According to DFT (r2SCAN), intermetallic La₂Fe₂Ga in Immm has a net spin moment of 0.00 μB/atom.